DFT results

Calculations on TmMgSn in I4/mmm with r2SCAN meta-GGA (remark: 4f levels left out) yield an energy above hull of 0.0 meV/atom, a states at Fermi level of 0.30 per eV per atom, an unenhanced Sommerfeld coefficient of 2.13 mJ/(mol K²), a density of 7.00 g/cm³ and a formation energy with spin-orbit coupling of -0.622 eV/atom.
With r2SCAN meta-GGA, we obtain for FePd15Bi4 in P4/mmm an energy above hull of 20 meV/atom, a cohesive energy of 3.97 eV/atom, a states at Fermi level of 0.54 per eV per atom, an unenhanced Sommerfeld coefficient of 25.6 mJ/(mol K²), a density of 12.39 g/cm³ and a formation energy with spin-orbit coupling of -0.161 eV/atom.
With r2SCAN meta-GGA, we obtain for LaY4Pd5 in P4/mmm an energy above hull of 43 meV/atom, a cohesive energy of 4.95 eV/atom, a states at Fermi level of 0.62 per eV per atom, an unenhanced Sommerfeld coefficient of 14.5 mJ/(mol K²) and a density of 7.75 g/cm³.
Calculations on Li3ErSb2 in P-3m1 with r2SCAN meta-GGA (remark: 4f levels left out) yield an energy above hull of 0.0 meV/atom, a states at Fermi level of 0.01 per eV per atom, an unenhanced Sommerfeld coefficient of 0.12 mJ/(mol K²), a density of 5.70 g/cm³ and a formation energy with spin-orbit coupling of -0.950 eV/atom.
Calculations on TaSeBr in C2/m with r2SCAN+rVV10 yield an energy above hull of 18 meV/atom, a cohesive energy of 5.13 eV/atom, a states at Fermi level of 0.30 per eV per atom, an unenhanced Sommerfeld coefficient of 2.13 mJ/(mol K²), a density of 8.02 g/cm³ and a formation energy with spin-orbit coupling of -0.946 eV/atom.
Calculations on SrSc2In2 in P4/mbm with r2SCAN meta-GGA yield an energy above hull of 92 meV/atom, a cohesive energy of 3.35 eV/atom, a states at Fermi level of 0.61 per eV per atom, an unenhanced Sommerfeld coefficient of 7.20 mJ/(mol K²) and a density of 5.17 g/cm³.
Calculations on ZrPd3Au2 in Cmmm with r2SCAN meta-GGA yield an energy above hull of 0.0 meV/atom, a cohesive energy of 4.72 eV/atom, a states at Fermi level of 0.32 per eV per atom, an unenhanced Sommerfeld coefficient of 4.50 mJ/(mol K²), a density of 13.46 g/cm³ and a formation energy with spin-orbit coupling of -0.593 eV/atom.
Calculations on V4W2Al3C3 in C2/c with r2SCAN meta-GGA yield an energy above hull of 40 meV/atom, a cohesive energy of 6.11 eV/atom, a states at Fermi level of 0.43 per eV per atom, an unenhanced Sommerfeld coefficient of 12.1 mJ/(mol K²), a density of 7.75 g/cm³ and a formation energy with spin-orbit coupling of -0.417 eV/atom.
With r2SCAN meta-GGA, we obtain for Ba5Ga5Ge in P-6m2 an energy above hull of 25 meV/atom, a cohesive energy of 3.12 eV/atom, a states at Fermi level of 0.44 per eV per atom, an unenhanced Sommerfeld coefficient of 11.4 mJ/(mol K²) and a density of 5.53 g/cm³.
With r2SCAN meta-GGA, we obtain for Ta2P in Pnnm an energy above hull of 0.0 meV/atom, a cohesive energy of 7.25 eV/atom, a states at Fermi level of 0.39 per eV per atom, an unenhanced Sommerfeld coefficient of 2.73 mJ/(mol K²), a density of 13.76 g/cm³ and a formation energy with spin-orbit coupling of -0.823 eV/atom.
With r2SCAN meta-GGA, we obtain for TaV6Ru5 in Immm an energy above hull of 81 meV/atom, a cohesive energy of 5.92 eV/atom, a states at Fermi level of 0.92 per eV per atom, an unenhanced Sommerfeld coefficient of 26.0 mJ/(mol K²), a density of 10.04 g/cm³ and a formation energy with spin-orbit coupling of -0.299 eV/atom.
Calculations on In12Bi3Sb in P4/mmm with r2SCAN+rVV10 yield an energy above hull of 82 meV/atom, a cohesive energy of 2.60 eV/atom, a states at Fermi level of 0.48 per eV per atom, an unenhanced Sommerfeld coefficient of 17.9 mJ/(mol K²), a density of 8.04 g/cm³ and a formation energy with spin-orbit coupling of 0.039 eV/atom.
Calculations on YMn9Si4 in I4/mcm with r2SCAN meta-GGA yield an energy above hull of 61 meV/atom, a cohesive energy of 4.04 eV/atom, a states at Fermi level of 0.57 per eV per atom, an unenhanced Sommerfeld coefficient of 18.9 mJ/(mol K²) and a density of 5.90 g/cm³.
Calculations on Mn2Ni9Ge in P4/mmm with r2SCAN meta-GGA yield an energy above hull of 6 meV/atom, a cohesive energy of 4.56 eV/atom, a states at Fermi level of 0.51 per eV per atom, an unenhanced Sommerfeld coefficient of 14.4 mJ/(mol K²) and a density of 8.83 g/cm³.
Calculations on Pt2Se3 in R-3m with r2SCAN+rVV10 yield an energy above hull of 16 meV/atom, a cohesive energy of 4.47 eV/atom, a states at Fermi level of 0.24 per eV per atom, an unenhanced Sommerfeld coefficient of 2.85 mJ/(mol K²), a density of 10.29 g/cm³ and a formation energy with spin-orbit coupling of -0.392 eV/atom.
With r2SCAN meta-GGA, we obtain for Y3Co2B2N3 in I4/mmm an energy above hull of 0.0 meV/atom, a cohesive energy of 6.17 eV/atom, a states at Fermi level of 0.20 per eV per atom, an unenhanced Sommerfeld coefficient of 4.6 mJ/(mol K²) and a density of 6.26 g/cm³.